Computed values

We ran r2SCAN on Al4Ga3InAs8 (C2, #5) and found that its unit cell volume is 751.5 Å³, its number of formula units Z is 2 and its volume per atom is 23.48 Å³. We ran r2SCAN on Mn2C (Pnnm, #58) and found that its unit cell volume (Z = 2) is 63.36 Å³. When FeMn2Cl7 (P1, #1) is calculated with r²SCAN+rVV10, the unit cell volume is 429.4 Å³ and the number of atoms in the cell is 20. When CuAu3Hf2 (P4mm, #99) is calculated with r²SCAN+D3(BJ), the unit cell volume (Z = 1) is 103.7 Å³.